Simulation summary

r2SCAN predicts that Mo₃As (Pm-3n) has a unit cell volume of 120.2 Å³ and a number of atoms in the cell of 8. PET-OMAD-S+D3(BJ) (machine-learned potential) gives K₂Fe₂AlGaH₁₂ (C2) a unit cell volume of 352.7 Å³ and a number of atoms in the cell of 36. PET-OMat-S (machine-learned potential) gives SrCdSn (P6₃mc) a unit cell volume of 178.8 Å³, a number of atoms in the cell of 6 and a volume per atom of 29.79 Å³. r²SCAN+rVV10 gives TlHgSnBr₅ (C2/c) a unit cell volume (Z = 4) of 1127 Å³. r²SCAN+D3(BJ) gives NbP₆O₁₂ (R-3) a unit cell volume (hexagonal axes) of 818.0 Å³ and a number of atoms in the cell of 57. optB88-vdW gives Sn₂Si₃C₄Ge (R3m) a unit cell volume (hexagonal axes) of 456.6 Å³ and a number of formula units Z of 3. PET-OMAD-S+D3(BJ) (machine-learned potential) predicts that Sr3V2O8 (C2) has a unit cell volume (Z = 2) of 348.7 Å³ and a volume per atom of 13.41 Å³. HSE06 predicts that SrH2PbO2BrCl (Cm) has a unit cell volume (16 atoms) of 307.9 Å³.